Computed values

glassy O0.6667Hf0.1667Si0.1667, lead replacing hafnium (PbHf) by HSE06 (remark: this method failed its lab check; a learned potential made the glass; the carrier often lies away from the defect) => SD of the (+1/0) level above EV over sites 0.33 eV
glassy Al0.5N0.5, silicon replacing aluminum (SiAl) by HSE06 (remark: this method failed its lab check in oxides; a learned potential made the glass; the carrier often lies away from the defect) => SD of the (+1/0) level above EV over sites 0.25 eV
glassy N-Si (42.9 at.% Si, balance N), arsenic replacing silicon (AsSi) by HSE06 (remark: this method failed its lab check in oxides; a learned potential made the glass) => SD of the (+1/0) level above EV over sites 0.48 eV, SD of the (0/-1) level above EV over sites 0.53 eV, SD of the (+1/-1) level above EV over sites 0.41 eV
glassy O0.6La0.4, silicon replacing lanthanum (SiLa) by HSE06 (remark: this method failed its lab check; a learned potential made the glass) => SD of the (+1/-1) level above EV over sites 0.05 eV
glassy O0.6667Hf0.3333, zinc replacing hafnium (ZnHf) by HSE06 (remark: this method failed its lab check; a learned potential made the glass; the carrier often lies away from the defect) => SD of the (0/-2) level above EV over sites 0.24 eV
glassy O0.6667Ge0.3333, electrons trapped by the film itself by HSE06 (remark: this method failed its lab check; a learned potential made the glass; often metastable) => SD of the (0/-1) level above EV over sites 0.50 eV